First-principles data

Within r2SCAN, Sc2Ru3Zn (space group R-3m) is found to have a Ru–Zn nearest-neighbor distance of 2.56 Å and a Sc–Ru nearest-neighbor distance of 3.02 Å.
orthorhombic octasulfur monoxide (S8O) (space group Pca21) was studied in r2SCAN, where its calculated density equals 1.96 g/cm3, its E_hull (compound itself excluded from the hull) equals 51 meV per atom and its E_coh per atom equals 3.06 eV per atom. As measured, it has a density of 2.13 g/cm³.
Pm-3m YPd3(110) on F-43m BN(110) was studied in r²SCAN+rVV10, where its shortest nearest-neighbour distance across the interface equals 2.11 Å and its interface dipole equals -0.44 eV.
Ca3NbN3 (space group Cmcm) was studied in PBEsol+DMFT, where its largest persistent d-electron local moment in the paramagnet equals 0.000 μB and its maximum equal-time d-shell moment equals 1.544 μB.